First-principles data

| Crystal | Symmetry | Functional | Result |
|---|---|---|---|
| Sr2Pd5Ag5 | Pmmm | r2SCAN | electrons per atom (filled shells, Pd 4d) 9.5; band centre from the Fermi level (filled shells, Pd 4d) -2.17 eV; electrons per atom (filled shells, Ag 4d) 9.9; band centre from the Fermi level (filled shells, Ag 4d) -4.74 eV |
| C8H18N2O9 | P2/c | r²SCAN+rVV10 | electrons per atom (filled shells, N 2p) 3.9; band centre from the valence band top (filled shells, N 2p) -6.49 eV |
| Lu2Te3 | #70 | r²SCAN+rVV10 | electrons per atom (filled shells, Lu 5d) 2.0; electrons per atom (filled shells, Lu 4f) 14; band centre from the valence band top (filled shells, Lu 4f) -5.23 eV; electrons per atom (filled shells, Te 5s) 1.7; band centre from the valence band top (filled shells, Te 5s) -10.78 eV; electrons per atom (filled shells, Te 5p) 4.5 |
| La6MnGe2S14 | #143 | r2SCAN | electrons per atom (filled shells, La 5d) 1.7; electrons per atom (filled shells, La 4f) 0.2; band centre from the valence band top (filled shells, La 4f) -1.90 eV; electrons per atom (filled shells, Mn 3d) 5.3; band centre from the valence band top (filled shells, Mn 3d) -2.59 eV; electrons per atom (filled shells, Ge 4s) 1.2 |
| Y2PdGa | #123 | r2SCAN | electrons per atom (filled shells, Y 4d) 2.0; band centre from the Fermi level (filled shells, Y 4d) -2.23 eV; electrons per atom (filled shells, Pd 4d) 9.3; band centre from the Fermi level (filled shells, Pd 4d) -3.37 eV; electrons per atom (filled shells, Ga 4s) 1.2; band centre from the Fermi level (filled shells, Ga 4s) -6.37 eV |
| CeGdO2Te | #107 | r2SCAN | electrons per atom (filled shells, Gd 4f) 7.1; band centre from the valence band top (filled shells, Gd 4f) -5.70 eV; electrons per atom (filled shells, O 2p) 4.7; band centre from the valence band top (filled shells, O 2p) -4.94 eV; electrons per atom (filled shells, Te 5s) 1.7; band centre from the valence band top (filled shells, Te 5s) -11.43 eV |
| MgNiSn | P4/nmm | r2SCAN | electrons per atom (filled shells, Ni 3d) 9.0; band centre from the Fermi level (filled shells, Ni 3d) -1.86 eV; electrons per atom (filled shells, Sn 5s) 1.6; band centre from the Fermi level (filled shells, Sn 5s) -7.74 eV; electrons per atom (filled shells, Sn 5p) 3.6; band centre from the Fermi level (filled shells, Sn 5p) -2.94 eV |
| CsMnPO3F3 | #20 | r²SCAN+U | electrons per atom (filled shells, Cs 5p) 6.0; band centre from the valence band top (filled shells, Cs 5p) -6.61 eV; electrons per atom (filled shells, Mn 3d) 4.8; band centre from the valence band top (filled shells, Mn 3d) -3.63 eV; electrons per atom (filled shells, P 3p) 1.0; band centre from the valence band top (filled shells, P 3p) -6.05 eV |
| Ac2RhCl | #166 | r²SCAN+rVV10 | electrons per atom (filled shells, Ac 6d) 1.9; band centre from the Fermi level (filled shells, Ac 6d) -2.41 eV; electrons per atom (filled shells, Ac 5f) 0.3; band centre from the Fermi level (filled shells, Ac 5f) -2.79 eV; electrons per atom (filled shells, Rh 4d) 8.3; band centre from the Fermi level (filled shells, Rh 4d) -2.71 eV |
| Nb4GaGe | #124 | r2SCAN | electrons per atom (filled shells, Ge 4s) 1.2; band centre from the Fermi level (filled shells, Ge 4s) -9.84 eV; electrons per atom (filled shells, Ge 4p) 2.8; band centre from the Fermi level (filled shells, Ge 4p) -3.94 eV |
| Y6NiGa2 | #189 | r2SCAN | electrons per atom (filled shells, Ga 4p) 2.5; band centre from the Fermi level (filled shells, Ga 4p) -1.43 eV |
| Mn2V3Sb(PO4)6 | P1 | r²SCAN+U | electrons per atom (filled shells, Mn 3d) 5.1; band centre from the valence band top (filled shells, Mn 3d) -3.37 eV; electrons per atom (filled shells, V 3d) 3.0; band centre from the valence band top (filled shells, V 3d) -2.39 eV; electrons per atom (filled shells, Sb 5s) 0.7; band centre from the valence band top (filled shells, Sb 5s) -12.15 eV |